r²SCAN predicts that tetragonal Ce5O4N (space group I4/m, no. 87) has an energy above hull of 1 meV/atom, a cohesive energy of 6.44 eV/atom, a states at Fermi level of 0.48 per eV per atom, an unenhanced Sommerfeld coefficient of 11.3 mJ/(mol K²) and a density of 8.11 g/cm³.

r²SCAN gives Ru3ZnAl4 (space group P4/mmm) an energy above hull of 54 meV/atom, a cohesive energy of 4.97 eV/atom, a states at Fermi level of 0.28 per eV per atom, an unenhanced Sommerfeld coefficient of 5.36 mJ/(mol K²) and a density of 7.32 g/cm³.

r²SCAN+rVV10 predicts that tetragonal CeSbTe (space group P4/nmm, no. 129) has an energy above hull of 0.0 meV/atom, a cohesive energy of 4.60 eV/atom, a states at Fermi level of 0.62 per eV per atom, an unenhanced Sommerfeld coefficient of 4.38 mJ/(mol K²), a density of 7.22 g/cm³ and a formation energy with spin-orbit coupling of -1.387 eV/atom.

r²SCAN predicts that rhombohedral Cu2RhMg2 (space group R-3m, no. 166) has an energy above hull of 98 meV/atom, a cohesive energy of 3.51 eV/atom, a states at Fermi level of 0.37 per eV per atom, an unenhanced Sommerfeld coefficient of 4.35 mJ/(mol K²) and a density of 6.49 g/cm³.